Calculated properties

molybdenum digermanide (MoGe₂) [P6₂22] by HISS => cell volume 131.2 Å³, number of formula units Z 3, volume per atom 14.58 Å³
Nb2RuB2H [P4/mbm] by DFT (r2SCAN) => conventional cell volume (12 atoms) 122.6 Å³
Ga2AlP3 [P3m1] by PBE+D4 => volume of the conventional unit cell (Z = 2) 241.4 Å³
Cu2SnO5 [P63/mmc] by r²SCAN+rVV10 => unit cell volume (Z = 2) 178.7 Å³, volume per atom 11.17 Å³
Ba₂YO₄ [I4/mmm] by DFT (r2SCAN) => volume of the unit cell (Z = 2) 257.5 Å³
MgIr₂S₆ [Cmmm] by MACE-MPA-0 (machine-learned potential) => unit-cell volume 687.4 Å³, number of formula units Z 4, volume per atom 19.10 Å³
Ge₅Sn [P3m1] by GFN1-xTB (tight binding) => unit cell volume 153.5 Å³, number of atoms in the cell 6
cassiterite (tin dioxide) by DFT (r2SCAN) => conventional cell volume 72.52 Å³, number of atoms in the cell 6, volume per atom 12.09 Å³